ThTiO₄ (I4₁/a)
functional: PBEsol
crystallographic density D_x: 7.41 g/cm^3
decomposition energy (negative if stable): 31 meV per atom

sudburyite (PdSb)
functional: r2SCAN+rVV10
crystallographic density D_x: 9.31 g/cm^3
E_coh: 4.05 eV atom⁻¹
D(E_F): 0.399 per eV per atom
expt.: density = 9.37 g/cm³ (sudburyite, directly measured)

LiGa₂AsSe₂ (I-4m2)
functional: r2SCAN
crystallographic density D_x: 4.55 g/cm^3
decomposition energy (negative if stable): 18 meV per atom
E_coh: 3.37 eV atom⁻¹

NiIn₃O₆ (R-3)
functional: r2SCAN+U
crystallographic density D_x: 6.85 g/cm^3
decomposition energy (negative if stable): 45 meV per atom

ScPdB (Cmmm)
functional: r2SCAN
crystallographic density D_x: 6.76 g/cm^3
decomposition energy (negative if stable): 72 meV per atom
E_coh: 5.61 eV atom⁻¹
D(E_F): 0.28 per eV per atom

AgCuAl2 (Pmm2)
functional: r2SCAN
crystallographic density D_x: 6.361 g/cm^3
mean nearest-neighbour (NN) spacing: 2.679 Å
unit-cell edge length a: 2.799 Å
cell length b: 4.469 Å
c-axis lattice parameter: 4.703 Å
avg. NN distance at the Al site (12 neighbors): 2.753 Å

PbNb₆S₈ (P-3)
functional: PBEsol
crystallographic density D_x: 6.46 g/cm^3
D(E_F): 0.16 per eV per atom

Li₂C₂ (Immm)
functional: r2SCAN
crystallographic density D_x: 1.35 g/cm^3
decomposition energy (negative if stable): 11 meV per atom
E_coh: 4.67 eV atom⁻¹
expt.: density = 1.3 g/cm³ (orthorhombic)

CaBi₂O₆ (P-31m)
functional: r2SCAN+rVV10
crystallographic density D_x: 7.04 g/cm^3
decomposition energy (negative if stable): 35 meV per atom
E_coh: 4.25 eV atom⁻¹

CeAuPb (P6₃/mmc)
functional: r2SCAN
crystallographic density D_x: 11.3 g/cm^3

KIrSe₂ (R3m)
functional: r2SCAN
crystallographic density D_x: 7.003 g/cm^3
mean nearest-neighbour (NN) spacing: 2.705 Å
unit-cell edge length a: 3.862 Å
c-axis lattice parameter: 21.44 Å
avg. NN distance at the Ir site (6 neighbors): 2.533 Å

amorphous 54.1PbO–8.1Bi₂O₃–10.8SiO₂–27TeO₂ (mol%)
functional: r2SCAN+rVV10
remark: a learned potential made the glass
dens.: 7.094 g/cm^3
modulus of elasticity in tension: 29.0 GPa
average number of nearest neighbors per cation: 4.41
average bond distance: 2.220 Å
formation energy per atom: -1.45 eV atom⁻¹

Ba3SrZn (P21/m)
functional: r2SCAN
crystallographic density D_x: 3.61 g/cm^3

amorphous Zr62Ba38 oxide
functional: r2SCAN+rVV10
remark: a learned potential made the glass
dens.: 5.180 g/cm^3
modulus of elasticity in tension: 70.695 GPa
average number of nearest neighbors per cation: 6.267
average bond distance: 2.378 Å
formation energy per atom: -3.511 eV atom⁻¹

Li3NbTe4 (P-43m)
functional: r2SCAN
crystallographic density D_x: 3.55 g/cm^3
decomposition energy (negative if stable): 74 meV per atom
E_coh: 3.34 eV atom⁻¹

SrBi₂O₄ (P2₁/m)
functional: r2SCAN+rVV10
crystallographic density D_x: 7.55 g/cm^3
E_coh: 4.46 eV atom⁻¹
expt.: SrBi2O4 (C2/m): density = 7.392 g/cm³ (from XRD lattice parameters)

Ga₂AlTe₃ (C2/m)
functional: r2SCAN+rVV10
crystallographic density D_x: 4.94 g/cm^3
decomposition energy (negative if stable): 11 meV per atom
E_coh: 3.31 eV atom⁻¹

amorphous La49Hf28Zr23 oxide
functional: r2SCAN+rVV10
remark: a learned potential made the glass
dens.: 6.899 g/cm^3
modulus of elasticity in tension: 105.494 GPa
average number of nearest neighbors per cation: 6.609
average bond distance: 2.319 Å
formation energy per atom: -3.745 eV atom⁻¹

Si₆CSn₅ (C2)
functional: r2SCAN
crystallographic density D_x: 4.579 g/cm^3
mean nearest-neighbour (NN) spacing: 2.310 Å
unit-cell edge length a: 12.70 Å
cell length b: 5.718 Å
c-axis lattice parameter: 8.132 Å
β (conventional cell): 108.0 deg

LaYTa₂O₈ (P2), 1/1 SL
functional: HSE06
crystallographic density D_x: 7.619 g/cm^3
mean nearest-neighbour (NN) spacing: 1.987 Å
unit-cell edge length a: 5.208 Å
cell length b: 5.616 Å
c-axis lattice parameter: 5.384 Å
β (conventional cell): 96.62 deg

BiMnRuO₆ (P4₂nm)
functional: r2SCAN+U
crystallographic density D_x: 7.15 g/cm^3

Ti₂CdSb₃ (P-4m2)
functional: r2SCAN
crystallographic density D_x: 7.34 g/cm^3
E_coh: 3.29 eV atom⁻¹
D(E_F): 0.544 per eV per atom

LiAlTa₂O₅ (P-6c2)
functional: r2SCAN
crystallographic density D_x: 8.41 g/cm^3
decomposition energy (negative if stable): 297 meV per atom
E_coh: 6.43 eV atom⁻¹

amorphous 63HfO₂–37SiO₂ (mol%)
functional: r2SCAN+rVV10
remark: a learned potential made the glass
mass density ρ_m: 6.68 g/cm^3

SrLaNiRuO₆ (Cm)
functional: r2SCAN
crystallographic density D_x: 6.64 g/cm^3
decomposition energy (negative if stable): -23 meV per atom
E_coh: 5.69 eV atom⁻¹

K₄Na₂Hg₃PbSn₂ (Cmcm)
functional: r2SCAN+rVV10
crystallographic density D_x: 5.28 g/cm^3
decomposition energy (negative if stable): 42 meV per atom
E_coh: 1.78 eV atom⁻¹
D(E_F): 0.04 per eV per atom

Y₆FeSb₂ (P-62m)
functional: r2SCAN
crystallographic density D_x: 5.58 g/cm^3
decomposition energy (negative if stable): 20 meV per atom
E_coh: 4.47 eV atom⁻¹
D(E_F): 0.63 per eV per atom

Na₄TiVF₁₀ (C2/m)
functional: PBEsol
crystallographic density D_x: 2.875 g/cm^3
mean nearest-neighbour (NN) spacing: 2.035 Å
unit-cell edge length a: 6.673 Å
cell length b: 10.53 Å
c-axis lattice parameter: 6.676 Å
β (conventional cell): 110.4 deg

amorphous Fe₇₇B₁₂Zr₁₁
functional: r2SCAN
remark: a learned potential made the glass
dens.: 7.331 g/cm^3
formation energy per atom: 0.039 eV atom⁻¹

Sc₁₆MgIrGa₆Al₈ (Fm-3m)
functional: PBEsol
crystallographic density D_x: 4.41 g/cm^3
decomposition energy (negative if stable): 42 meV per atom
D(E_F): 0.43 per eV per atom

Na4Sr4ZrTiO10 (P4)
functional: r2SCAN
crystallographic density D_x: 4.29 g/cm^3
decomposition energy (negative if stable): 76 meV per atom
E_coh: 5.28 eV atom⁻¹

Tl₆PbI₈ (Fm-3m)
functional: r2SCAN+rVV10
crystallographic density D_x: 6.10 g/cm^3
decomposition energy (negative if stable): 32 meV per atom
E_coh: 2.60 eV atom⁻¹